DFT results

PtMnO<sub>4</sub> (I4<sub>1</sub>md, No. 109) | SevenNet-l3i5 (machine-learned potential) (remark: not the ground state) | conventional cell volume: 255.6 Å³ | number of formula units Z: 4 | volume per atom: 10.65 Å³
Rh<sub>4</sub>Cr (I4/mmm, No. 139) | DFT (LDA) | conventional cell volume: 128.0 Å³ | number of formula units Z: 2 | volume per atom: 12.80 Å³
Lu<sub>4</sub>CO<sub>2</sub>Se<sub>2</sub> (R-3m, No. 166) | rev-vdW-DF2 | conventional cell volume (hexagonal axes, 27 atoms): 467.1 Å³
Co<sub>4</sub>La<sub>2</sub>GeSb<sub>3</sub> (P-4m2, No. 115) | DFT-PBEsol | conventional cell volume: 185.4 Å³ | number of atoms in the cell: 10
SnCd<sub>4</sub>Te<sub>5</sub> (I4/mmm, No. 139) | DFT (LDA) | conventional cell volume (20 atoms): 540.4 Å³
Ga<sub>4</sub>InSbP<sub>4</sub> (Cm, No. 8) | PET-MAD-S 1.6+D3(BJ) (machine-learned potential) | conventional cell volume: 449.3 Å³ | number of atoms in the cell: 20
ScLaO<sub>3</sub> (P-6m2, No. 187) | PET-OMat-S (machine-learned potential) | conventional cell volume (5 atoms): 94.27 Å³
FeMoSr (Cmcm, No. 63) | DFT-r2SCAN | conventional cell volume (Z = 24): 2046 Å³
VSc<sub>2</sub>CoN<sub>4</sub> (P-1, No. 2) | r2SCAN+rVV10 | conventional cell volume (48 atoms): 525.6 Å³ | volume per atom: 10.95 Å³
Cu<sub>10</sub>BaP<sub>4</sub> (C2/m, No. 12) | DFT-r2SCAN | conventional cell volume: 855.0 Å³ | number of atoms in the cell: 60
BaAcPaTiO6 (R3) | DFT-r2SCAN | conventional cell volume (hexagonal axes): 455.1 Å³ | number of formula units Z: 3
Zn<sub>3</sub>SbI<sub>3</sub> (Pm, No. 6) | PET-OMAD-S (machine-learned potential) | conventional cell volume (Z = 1): 231.9 Å³ | volume per atom: 33.12 Å³
IrLiRb<sub>2</sub>Br<sub>6</sub> (P-3m1, No. 164) | DFT (LDA) | conventional cell volume (10 atoms): 270.0 Å³
Ag<sub>3</sub>Na<sub>3</sub>Sb<sub>2</sub> (P-3m1, No. 164) | DFT-PBE | conventional cell volume: 252.2 Å³ | number of formula units Z: 1
Sb<sub>4</sub>O<sub>7</sub> (P-1, No. 2) | DFT-r2SCAN | conventional cell volume: 327.1 Å³ | number of atoms in the cell: 22 | volume per atom: 14.87 Å³
AlCoFe<sub>3</sub>Ti<sub>3</sub> (Pmm2, No. 25) | DFT-r2SCAN | conventional cell volume: 98.96 Å³ | number of atoms in the cell: 8 | volume per atom: 12.37 Å³
SnMgF<sub>6</sub> (R-3, No. 148) | DFT-PBE | conventional cell volume (hexagonal axes): 359.0 Å³ | number of formula units Z: 3
TiAlC2 (P4/mmm) | PET-OMAD-S (machine-learned potential) | conventional cell volume: 39.31 Å³ | number of atoms in the cell: 4
MoPt<sub>3</sub>Se<sub>2</sub>Te<sub>6</sub> (P3m1, No. 156) | DFT (LDA) | conventional cell volume (12 atoms): 276.1 Å³
NiCuLa<sub>2</sub>O<sub>5</sub> (C2/c, No. 15) | DFT-r2SCAN | conventional cell volume: 462.2 Å³ | number of atoms in the cell: 36 | volume per atom: 12.84 Å³
Ruddlesden–Popper TiLaKO<sub>4</sub> | DFT-r2SCAN | conventional cell volume (Z = 2): 198.6 Å³ | volume per atom: 14.19 Å³
Bi<sub>2</sub>YO<sub>3</sub>Cl<sub>3</sub> (P4/nmm, No. 129) | DFT-HSE06 | conventional cell volume: 349.6 Å³ | number of atoms in the cell: 18
CSi<sub>7</sub> (I-42m, No. 121) | DFT-r2SCAN | conventional cell volume: 274.1 Å³ | number of atoms in the cell: 16
Pt<sub>6</sub>MnLi<sub>5</sub> (Immm, No. 71) | HSE12 (remark: not the ground state) | conventional cell volume (24 atoms): 332.6 Å³
La3Ga5SnO14 (P321) | DFT-HSE06 | conventional cell volume: 306.6 Å³ | number of atoms in the cell: 23
Al<sub>7</sub>Au<sub>13</sub>Fe<sub>6</sub> (R-3, No. 148) | DFT-PBE | conventional cell volume (hexagonal axes, 78 atoms): 1248 Å³ | volume per atom: 16.00 Å³
1T-CrTe<sub>2</sub> | r2SCAN+rVV10 | conventional cell volume (3 atoms): 78.25 Å³
hexagonal ZrO | DFT-r2SCAN | conventional cell volume: 77.21 Å³ | number of formula units Z: 3 | volume per atom: 12.87 Å³
Cu2In2SnSb (P-4m2) | TM | conventional cell volume (6 atoms): 126.3 Å³ | volume per atom: 21.04 Å³
GeSiC<sub>2</sub> (P-6m2, No. 187) | r2SCAN+rVV10 | conventional cell volume: 60.33 Å³ | number of formula units Z: 1 | volume per atom: 15.08 Å³
InGa<sub>2</sub>P<sub>2</sub>As (Imm2, No. 44) | PET-OMat-S (machine-learned potential) | conventional cell volume: 282.4 Å³ | number of atoms in the cell: 12
SrMnFeAs2 (I-4m2) | DFT-r2SCAN | conventional cell volume: 208.0 Å³ | number of atoms in the cell: 10